Calculated properties

Compound & Symmetry & Theory & Remark & Total magnetic moment per formula unit [μB] \\
\hline
Cr$_{2}$BaTe$_{4}$ & P2/c & r2SCAN meta-GGA & the magnetic order is undecided & 0.00 \\
MoSCl & F-43m & optB88-vdW & - & 0.00 \\
AlGeTaO6 & P2/c & r2SCAN+U & - & 0.00 \\
Pd$_{5}$VTe$_{2}$ & I4/mmm & DFT (PBEsol) & - & 0.00 \\
Ga2PSe & P3m1 & r2SCAN+rVV10 & - & 0.00 \\
TiReSeTe3 & P3m1 & r2SCAN meta-GGA & doubtful & 0.39 \\
FeZn3O4 & Pmn21 & PBE+U & other calculations of this phase find no net moment & 4.0 \\
Nb$_{5}$N$_{6}$ & P6$_{3}$/mcm & DFT (PBEsol) & - & 0.00 \\
In$_{5}$Co$_{2}$Nb$_{4}$ & P2/m & r2SCAN meta-GGA & - & 0.00 \\
CNCl & Pmmn & r2SCAN meta-GGA & - & 0.00 \\
Ni$_{5}$CoFe$_{4}$ & P4/m & r2SCAN meta-GGA & - & 16.77 \\
Al$_{2}$GaSb$_{3}$ & Cc & r2SCAN meta-GGA & - & 0.00 \\
Na$_{2}$KAsO$_{4}$ & I-42m & r2SCAN meta-GGA & - & 0.00 \\
FeMnTa$_{2}$ & Fm-3m & r2SCAN+SOC & other calculations of this phase find no net moment & 1.05 \\
NiHfF6 & Fm-3m & r2SCAN meta-GGA & other calculations of this phase find no net moment & 2.0 \\
Rb3LiCu2F9 & P-3m1 & r2SCAN meta-GGA & - & 0.00 \\
Li2La6As7 & R-3 & r2SCAN meta-GGA & - & 0.00 \\
Sn$_{2}$Zn$_{5}$Pt$_{3}$ & P6$_{3}$/mmc & r2SCAN meta-GGA & - & 0.00 \\
RbSnO$_{5}$As & Pna2$_{1}$ & r2SCAN meta-GGA & - & 0.00 \\
Ba2SrTi2O7 & R-3m & r2SCAN meta-GGA & - & 0.00 \\
KSi2O4I & P21/m & r2SCAN+rVV10 & - & 0.00 \\
NbP & I4$_{1}$md & r2SCAN meta-GGA & - & 0.00 \\
WB & Pnma & r2SCAN meta-GGA & - & 0.00 \\
UCe$_{2}$S$_{6}$ & Immm & r2SCAN meta-GGA & - & 0.00 \\
BeLiN & P4/nmm & rev-vdW-DF2 & - & 0.00 \\
Ge2NbMo2Te5 & I-42m & r2SCAN+rVV10 & - & 0.00 \\
Al$_{7}$Ni$_{2}$Ca$_{3}$ & R-3m & DFT (PBE) & - & 0.00 \\
ZnNiMn3O8 & Cm & DFT (PBE) & - & 7.00 \\
InCd$_{2}$AgS$_{4}$ & I-42m & r2SCAN meta-GGA & - & 0.00 \\
Cs3NiO2(CO3) & P-1 & r2SCAN+U & the magnetic order is undecided & 1.0 \\
SrGeSi4 & P-3m1 & r2SCAN meta-GGA & - & 0.00 \\
NbAuAl & P63/mmc & r2SCAN meta-GGA & - & 0.00 \\